Computed values

formula, space group, method, result
Na3ReO4, I-42m, MACE-MPA-0 (machine-learned potential), cell volume 235.0 Å³; number of atoms in the cell 16
Mn4As2Te, R3m, r2SCAN+rVV10, unit cell volume (hexagonal axes) 444.8 Å³; number of atoms in the cell 21
LiAg15Al16Se8S24, P1, r2SCANh, conventional cell volume (64 atoms) 1402 Å³
PtTh2Cl2, R-3m, r2SCAN+rVV10, "unit-cell volume (hexagonal axes, Z = 3) 428.9 Å³; volume per atom 28.59 Å³"
MgNi2O4, Fd-3m, r2SCAN meta-GGA, cell volume V 552.3 Å³; number of formula units Z 8
Sc6Pd2GaSn3, I4mm, DFT (PBEsol), unit cell volume 478.0 Å³; number of atoms in the cell 24
Ba5NiPd3Cu, Cmc21, r2SCAN meta-GGA, conventional cell volume (40 atoms) 1226 Å³; volume per atom 30.64 Å³
Cu2NiCo, P4/mmm, r2SCAN meta-GGA, unit cell volume (4 atoms) 44.99 Å³; volume per atom 11.25 Å³
MgCu2Zn4, R-3m, r2SCAN meta-GGA, volume of the unit cell (hexagonal axes) 290.4 Å³; number of atoms in the cell 21
ScTiFe4, P6_3mc, r2SCAN meta-GGA, unit cell volume 168.5 Å³; number of atoms in the cell 12; volume per atom 14.04 Å³
Ca3N2, P-3m1, DFT (PBEsol), volume of the conventional unit cell (Z = 1) 84.28 Å³
PdIn3, Pm-3m, DFT (PBEsol), cell volume (Z = 1) 82.05 Å³
Ti2CdC, P6_3/mmc, r2SCAN meta-GGA, volume of the unit cell 119.4 Å³; number of formula units Z 2; volume per atom 14.92 Å³
SmRh, Pm-3m, DFT (PBEsol), cell volume V (Z = 1) 39.91 Å³
HfZrPtTe6, Cm, r2SCAN+rVV10, volume of the unit cell (18 atoms) 534.0 Å³; volume per atom 29.67 Å³
NbSSe, R3m, PBE+D3(BJ), unit cell volume (hexagonal axes) 177.0 Å³; number of formula units Z 3; volume per atom 19.67 Å³
Ba3B2Sn3O12, P-62m, r2SCAN meta-GGA, volume of the unit cell (20 atoms) 277.4 Å³
TaNi2Zn, P4/mmm, HSE06 hybrid DFT, unit cell volume 51.69 Å³; number of atoms in the cell 4
In2PAs, P-4m2, SevenNet-l3i5+D3(BJ) (machine-learned potential), unit cell volume 216.4 Å³; number of formula units Z 2
BaPt2In, P6_3/mmc, r2SCAN meta-GGA, cell volume V 208.4 Å³; number of atoms in the cell 8; volume per atom 26.05 Å³
Mg2Zn2SO3, Cm, r2SCAN meta-GGA, unit cell volume (Z = 2) 218.1 Å³; volume per atom 13.63 Å³
CaMg2Sb2, P-3m1, DFT (PBE), volume of the unit cell 143.6 Å³; number of formula units Z 1
Hf4Ti2PdSb, Pm, r2SCAN meta-GGA, unit cell volume 154.9 Å³; number of atoms in the cell 8
ScAs, F-43m, HSE06 hybrid DFT, unit cell volume 226.8 Å³; number of atoms in the cell 8
LaCm3O6, C2/m, r2SCAN meta-GGA, unit-cell volume 614.8 Å³; number of atoms in the cell 40; volume per atom 15.37 Å³
Ti8Mo4CN3, P-3m1, MACE-MPA-0 (machine-learned potential), volume of the unit cell 211.1 Å³; number of atoms in the cell 16; volume per atom 13.20 Å³
Fe2TcTl, Cmcm, r2SCAN meta-GGA, unit-cell volume (32 atoms) 529.3 Å³
Hf3Ti3Fe4Ni2, I4/mmm, r2SCAN+rVV10, cell volume V 337.4 Å³; number of formula units Z 2; volume per atom 14.06 Å³
Mg2CoSn, P6_3/mmc, SevenNet-l3i5 (machine-learned potential), conventional cell volume 143.4 Å³; number of formula units Z 2; volume per atom 17.92 Å³
Ga4AlPAs4, I-4m2, DFT (PBEsol), unit cell volume 443.8 Å³; number of atoms in the cell 20; volume per atom 22.19 Å³
LaPb3, Pm-3m, PBE+D3(BJ), conventional cell volume 118.9 Å³; number of atoms in the cell 4
Bi5Sb7, Cm, r2SCAN+rVV10, unit-cell volume 787.4 Å³; number of formula units Z 2